Computed values

Y₁₇Mg₁₁Pt₈ (Pmmm) by r²SCAN -> computed Eg (with SOC) 0.00 eV
Sn3Se2S (P-3m1) by HSE06 -> computed Eg (with SOC) 0.18 eV
LaCuSb (P-6m2) by r²SCAN -> computed Eg (with SOC) 0.00 eV
Cd₀.₉₃₈Sr₀.₀₆₂S (P6₃mc), random alloy by HSE06 -> computed Eg (with SOC) 2.30 eV
Co2Pt3Zn (P4/mmm) by r²SCAN -> computed Eg (with SOC) 0.00 eV
copper(I) iodide (CuI) (F-43m) by HSE06 -> computed Eg (with SOC) 2.55 eV [lab value: CuI (γ, F-43m): band gap = 3.1 eV (direct)]
Ca3Ni2Pd6Pt (R-3m) by r²SCAN -> computed Eg (with SOC) 0.00 eV
ordered LaNiSb₀.₅As₀.₅ (P-6m2) by HSE06 -> computed Eg (with SOC) 0.00 eV
Ni3Ir2Zn2 (C2/m) by r²SCAN -> computed Eg (with SOC) 0.00 eV
SrW0.5Cr0.5O4 (I41/a), random alloy by HSE06 -> computed Eg (with SOC) 4.11 eV
ordered Ag₂Te₀.₅Se₂.₅ (I4/m) by r²SCAN -> computed Eg (with SOC) 0.00 eV
HgBiSb (P2₁/m) by HSE06 -> computed Eg (with SOC) 0.00 eV
AgInTe2 (R3m) by HSE06 -> computed Eg (with SOC) 0.00 eV [lab value: AgInTe2 (I-42d): band gap = 1.0 eV (approximate)]
Pt₃AgP (C2/m) by r²SCAN -> computed Eg (with SOC) 0.00 eV
Ba₂SrBi₂ (P4/mbm) by HSE06 -> computed Eg (with SOC) 0.00 eV
CaPt₄Si₂ (P4₂/mnm) by r²SCAN -> computed Eg (with SOC) 0.00 eV
MnPd₁₄Sb (P4/mmm) by r²SCAN -> computed Eg (with SOC) 0.00 eV
CaHf₂Pt₂ (I4/mmm) by r²SCAN -> computed Eg (with SOC) 0.00 eV
NaIrIn₅ (P4/mmm) by r²SCAN -> computed Eg (with SOC) 0.00 eV
Ti₂AuO (Cmcm) by r²SCAN -> computed Eg (with SOC) 0.00 eV
Mg₂RuSn (P6₃/mmc) by r²SCAN -> computed Eg (with SOC) 0.00 eV
Sc₂Pt (Pnma) by r²SCAN -> computed Eg (with SOC) 0.00 eV
Ag₁.₂₅Cu₀.₇₅CdSiS₄ (Pmn2₁), random alloy by HSE06 -> computed Eg (with SOC) 2.21 eV, computed bowing parameter b of the energy gap 0.15 eV
Y8PtZn2 (C2/m) by r²SCAN -> computed Eg (with SOC) 0.00 eV